Simulation summary

[PBEsol+DMFT] Co6Ru (C2/m), ε_biax = -0.5% in the (100) plane: largest lasting magnetic moment of any d shell in the paramagnetic regime = 0.567 Bohr magnetons, max. d-shell μ_inst = 1.575 Bohr magnetons, effective mass enhancement = 1.849
[PBEsol+DMFT] Cu2AgO4 (Imma), ε_biax = -0.5% in the (010) plane: largest lasting magnetic moment of any d shell in the paramagnetic regime = 0.265 Bohr magnetons, max. d-shell μ_inst = 0.847 Bohr magnetons, effective mass enhancement = 1.723